First-principles data

Crystal & Symmetry & Functional & Result \\
\hline
K$_3$Tl$_3$RuO$_8$ & #12 & r²SCAN & Bader volume averaged over K sites 18.6 Å^3; Bader volume averaged over Tl sites 17.9 Å^3; Bader volume averaged over Ru sites 10.6 Å^3; Bader volume averaged over O sites 14.3 Å^3 \\
MoPd$_8$Pt$_2$ & #2 & r²SCAN & Bader volume averaged over Mo sites 13.0 Å^3; Bader volume averaged over Pd sites 14.7 Å^3; Bader volume averaged over Pt sites 16.9 Å^3 \\
Sc$_3$AlSe$_6$ & #36 & r²SCAN & Bader volume averaged over Sc sites 11.3 Å^3; Bader volume averaged over Al sites 6.3 Å^3; Bader volume averaged over Se sites 31.7 Å^3 \\
Mg2SiO4 & P-3m1 & r²SCAN & Bader volume averaged over Mg sites 4.7 Å^3; Bader volume averaged over Si sites 2.8 Å^3; Bader volume averaged over O sites 15.2 Å^3 \\
NiTa$_4$S$_8$ & #194 & r²SCAN & Bader volume averaged over Ni sites 10.4 Å^3; Bader volume averaged over Ta sites 12.9 Å^3; Bader volume averaged over S sites 21.1 Å^3 \\
Ba2NiPt4Ge3 & P-4m2 & r²SCAN & Bader volume averaged over Ba sites 23.3 Å^3; Bader volume averaged over Ni sites 13.8 Å^3; Bader volume averaged over Pt sites 23.7 Å^3; Bader volume averaged over Ge sites 16.5 Å^3 \\
LaNiGa$_{11}$ & #12 & r²SCAN & Bader volume averaged over La sites 23.4 Å^3; Bader volume averaged over Ni sites 13.9 Å^3; Bader volume averaged over Ga sites 17.7 Å^3 \\
Ca$_3$C$_3$I$_2$ & #63 & r²SCAN & Bader volume averaged over Ca sites 14.2 Å^3; Bader volume averaged over C sites 18.4 Å^3; Bader volume averaged over I sites 40.6 Å^3 \\
Sr$_2$GeSbTe$_5$ & #36 & r2SCAN+rVV10 & Bader volume averaged over Sr sites 20.9 Å^3; Bader volume averaged over Ge sites 20.9 Å^3; Bader volume averaged over Sb sites 25.8 Å^3; Bader volume averaged over Te sites 42.1 Å^3 \\
SrNi$_4$Ge$_6$ & #121 & r²SCAN & Bader volume averaged over Sr sites 16.6 Å^3; Bader volume averaged over Ni sites 12.8 Å^3; Bader volume averaged over Ge sites 18.3 Å^3 \\
Ba2Au2Sn3 & Cmcm & r²SCAN & Bader volume averaged over Ba sites 27.8 Å^3; Bader volume averaged over Au sites 28.2 Å^3; Bader volume averaged over Sn sites 31.9 Å^3 \\
Rb$_3$AgMg$_2$Cl$_8$ & #164 & r2SCAN+rVV10 & Bader volume averaged over Rb sites 29.6 Å^3; Bader volume averaged over Ag sites 18.7 Å^3; Bader volume averaged over Mg sites 5.9 Å^3; Bader volume averaged over Cl sites 36.2 Å^3 \\
Co3Ni3Ir & P63/m & r²SCAN & Bader volume averaged over Co sites 10.1 Å^3; Bader volume averaged over Ni sites 10.8 Å^3; Bader volume averaged over Ir sites 16.4 Å^3 \\
LaCuAuSi$_2$ & #119 & r²SCAN & Bader volume averaged over La sites 20.8 Å^3; Bader volume averaged over Cu sites 14.2 Å^3; Bader volume averaged over Au sites 22.4 Å^3; Bader volume averaged over Si sites 17.1 Å^3 \\
K$_8$H$_3$Br$_4$Cl & #166 & r2SCAN+rVV10 & Bader volume averaged over K sites 23.1 Å^3; Bader volume averaged over H sites 25.7 Å^3; Bader volume averaged over Br sites 45.5 Å^3; Bader volume averaged over Cl sites 38.0 Å^3 \\
TlFeCl$_3$ (thallium iron trichloride) & #12 & r2SCAN+U+rVV10 & Bader volume averaged over Tl sites 31.0 Å^3; Bader volume averaged over Fe sites 13.5 Å^3; Bader volume averaged over Cl sites 30.6 Å^3 \\